| formula | symmetry | functional | electron occupation of the 5d subshell per samarium atom | electron occupation of the 3d subshell per titanium atom | E_F-referenced center of mass of the occupied Ti 3d partial DOS [eV] | electron occupation of the 5s subshell per antimony atom | E_F-referenced center of mass of the occupied Sb 5s partial DOS [eV] | electron occupation of the 5p subshell per antimony atom |
|---|---|---|---|---|---|---|---|---|
| Sm₃TiSb₅ | P6₃/mcm, no. 193 | r2SCAN+rVV10 | 2.2 | 2.9 | -1.96 | 1.6 | -9.50 | 3.6 |